We ran DFT-LDA on orthorhombic CaAg<sub>2</sub>SiSe<sub>4</sub> (space group I222) (remark: doubtful: it relaxed to a cell whose proportions differ from the given one's by over 8%) and found that its conventional cell volume is 363.7 Å³, its number of atoms in the cell is 16 and its volume per atom is 22.73 Å³.
We ran HSE06 hybrid DFT on monoclinic LaCuSTe (space group P2<sub>1</sub>/c) and found that its unit-cell volume (16 atoms) is 378.6 Å³.
When tetragonal perovskite strontium hafnium oxide is calculated with DFT (PBEsol), the unit cell volume is 268.8 Å³, the number of formula units Z is 4 and the volume per atom is 13.44 Å³.
When tetragonal LaRu<sub>2</sub>B<sub>2</sub> (space group I4/mmm) is calculated with DFT (PBEsol), the conventional cell volume (10 atoms) is 156.1 Å³.
We ran HSE06 hybrid DFT on cubic TiNiCu<sub>2</sub> (space group F-43m) and found that its cell volume is 199.6 Å³, its number of formula units Z is 4 and its volume per atom is 12.48 Å³.
When rhombohedral Bi<sub>2</sub>SSe<sub>2</sub> (space group R-3m) is calculated with rVV10, the unit-cell volume (hexagonal axes, 15 atoms) is 431.9 Å³.
We ran HSE06 hybrid DFT on rhombohedral In<sub>2</sub>O<sub>3</sub> (indium sesquioxide) (space group R-3) and found that its unit cell volume (hexagonal axes) is 402.3 Å³ and its number of formula units Z is 6.
We ran r2SCAN meta-GGA on triclinic ordered BaSb<sub>0.5</sub>As<sub>1.5</sub>P (space group P1) and found that its conventional cell volume (8 atoms) is 228.5 Å³ and its volume per atom is 28.56 Å³.
We ran DFT (PBEsol) on AgCuN (space group P-6m2) and found that its volume of the unit cell is 39.45 Å³, its number of atoms in the cell is 3 and its volume per atom is 13.15 Å³.
We ran DFT (PBEsol) on tetragonal CdPbAs<sub>2</sub> (space group I-42d) and found that its unit-cell volume (Z = 4) is 471.2 Å³ and its volume per atom is 29.45 Å³.
When tetragonal Eu<sub>4</sub>As<sub>2</sub>O (space group I4/mmm) is calculated with SevenNet-0 (machine-learned potential), the unit-cell volume (14 atoms) is 363.1 Å³.
When L12 trititanium aluminide is calculated with EAM (force field), the cell volume V is 68.38 Å³, the number of atoms in the cell is 4 and the volume per atom is 17.09 Å³.
We ran DFT (PBEsol) on orthorhombic Hf<sub>2</sub>ZrGeO<sub>8</sub> (space group Pmm2) and found that its unit cell volume (12 atoms) is 129.5 Å³.
We ran PET-OMat-S (machine-learned potential) on Rh2UB2C (space group Fmmm) and found that its volume of the unit cell is 295.0 Å³ and its number of formula units Z is 4.
When wurtzite silver monoiodide is calculated with r2SCAN meta-GGA, the unit-cell volume (4 atoms) is 142.3 Å³.
We ran r2SCAN+rVV10 on UCe2Tl3S6 (space group C2/m) and found that its conventional cell volume (Z = 2) is 667.7 Å³.